GeSb (R-3m); r2SCAN; unit cell volume (hexagonal axes) 649.4 Å³; number of formula units Z 12
GaAl6P7 (R3m); r2SCAN; unit cell volume (hexagonal axes, 42 atoms) 861.7 Å³
SiSe (Cmc21); vdW-DF; unit cell volume 216.5 Å³; number of atoms in the cell 8
B2 TiAl (Pm-3m); rev-vdW-DF2; cell volume V (Z = 1) 31.87 Å³
AgHg12Cd11O24 (C2/m); r2SCANh; unit cell volume 1495 Å³; number of formula units Z 2
NaH2IO5 (P-1); r2SCAN+rVV10; volume of the unit cell 195.1 Å³; number of atoms in the cell 18
BeMnSe2 (I-42d); r2SCAN; cell volume V 331.4 Å³; number of atoms in the cell 16; volume per atom 20.71 Å³
AuGa2 (Fm-3m); PBE; volume of the unit cell 239.5 Å³; number of atoms in the cell 12